interface of KNb0.75Ta0.25O3 with LaScO3 on a (001) NdScO3 substrate by a dielectric-dependent hybrid + spin-orbit coupling (remark: this method failed a lab check: barrier for electrons) → conduction-band offset (LaScO3 minus KNb0.75Ta0.25O3) 3.070 eV
interface of Ga0.5In0.5Sb with Al0.9375In0.0625Sb on a (001) GaSb substrate by HSE06 + spin-orbit coupling → conduction-band offset (Al0.9375In0.0625Sb minus Ga0.5In0.5Sb) 0.542 eV, valence-band offset (Ga0.5In0.5Sb minus Al0.9375In0.0625Sb) 0.533 eV, calculated band gap E_g of Ga0.5In0.5Sb 0.328 eV, calculated band gap E_g of Al0.9375In0.0625Sb 1.402 eV
interface of Cd0.75Hg0.25Te with CdTe0.4375Se0.5625 on a (001) CdTe substrate by HSE06 + spin-orbit coupling → conduction-band offset (CdTe0.4375Se0.5625 minus Cd0.75Hg0.25Te) -0.052 eV, valence-band offset (Cd0.75Hg0.25Te minus CdTe0.4375Se0.5625) 0.280 eV, calculated band gap E_g of Cd0.75Hg0.25Te 0.805 eV, calculated band gap E_g of CdTe0.4375Se0.5625 1.032 eV
interface of Ge0.75Si0.25 with Sn0.09375Si0.90625 on a (001) Ge0.75Si0.25 substrate by HSE06 + spin-orbit coupling → conduction-band offset (Sn0.09375Si0.90625 minus Ge0.75Si0.25) -0.503 eV, calculated band gap E_g of Ge0.75Si0.25 0.925 eV
AlAs/Al0.25Ga0.75As0.125P0.875 on Al0.75Ga0.25As(001) by HSE06 + spin-orbit coupling → conduction-band offset (Al0.25Ga0.75As0.125P0.875 minus AlAs) -0.0968 eV, valence-band offset (AlAs minus Al0.25Ga0.75As0.125P0.875) -0.204 eV, calculated band gap E_g of AlAs 1.99 eV, calculated band gap E_g of Al0.25Ga0.75As0.125P0.875 1.69 eV
interface of Cd0.3125Hg0.6875Te with Hg0.125Zn0.375Cd0.5Te on a (001) CdTe substrate by HSE06 + spin-orbit coupling → conduction-band offset (Hg0.125Zn0.375Cd0.5Te minus Cd0.3125Hg0.6875Te) 0.786 eV, valence-band offset (Cd0.3125Hg0.6875Te minus Hg0.125Zn0.375Cd0.5Te) 0.189 eV, calculated band gap E_g of Cd0.3125Hg0.6875Te 0.105 eV, calculated band gap E_g of Hg0.125Zn0.375Cd0.5Te 1.08 eV
interface of PbSn0.5Hf0.5O3 with LaIn0.5Ga0.5O3 on a (001) LaIn0.5Ga0.5O3 substrate by a dielectric-dependent hybrid + spin-orbit coupling (remark: this method failed a lab check: barrier for electrons) → conduction-band offset (LaIn0.5Ga0.5O3 minus PbSn0.5Hf0.5O3) 1.48 eV
interface of In0.3125Ga0.6875As0.375Sb0.625 with InAs on a (001) InAs substrate by HSE06 + spin-orbit coupling → conduction-band offset (InAs minus In0.3125Ga0.6875As0.375Sb0.625) -0.449 eV, valence-band offset (In0.3125Ga0.6875As0.375Sb0.625 minus InAs) 0.440 eV, calculated band gap E_g of In0.3125Ga0.6875As0.375Sb0.625 0.308 eV, calculated band gap E_g of InAs 0.300 eV